We ran DFT-r2SCAN on Li3Sc5Se8 (R-3m) and found that its magnetization M is 0.00 μ_B/atom.
We ran HSE06+D3 on lead(IV) sulfide (P3̄m1, no. 164) and found that its magnetization M is 0.00 μ_B/atom.
We ran DFT-r2SCAN on Hf3CoRu2 (P4/mmm) and found that its magnetization M is 0.19 μ_B/atom.
We ran r²SCAN+rVV10 on LiCaYMg3N4 (P3m1) and found that its magnetization M is 0.00 μ_B/atom.
We ran r²SCAN+rVV10 on CrAu5 (Cmmm) (-0.75% biaxial strain in the (001) plane) and found that its magnetization M is 0.00 μ_B/atom.
We ran mTASK on As2 C1 Mn2 O2 (C2/m, no. 12) and found that its magnetization M is 0.00 μ_B/atom.
We ran DFT-r2SCAN on Ge4 K3 Li1 (Pnma, no. 62) and found that its magnetization M is 0.00 μ_B/atom.
When Mn1 O8 P2 V1 (P1, no. 1) is calculated with r²SCAN+U, the magnetization M is 0.00 μ_B/atom.
We ran DFT-r2SCAN on B4 Eu1 Ga3 O12 (C2, no. 5) and found that its magnetization M is 0.30 μ_B/atom.
We ran DFT-r2SCAN on Ba2CuO2F2 (I4/mmm) and found that its magnetization M is 0.00 μ_B/atom.
When Cl2 Cs3 F6 Re1 (C2/m, no. 12) is calculated with DFT-r2SCAN, the magnetization M is 0.17 μ_B/atom.
We ran r²SCAN+rVV10 on Ni6 Rh3 Sc2 Y1 (C2/m, no. 12) and found that its magnetization M is 0.28 μ_B/atom.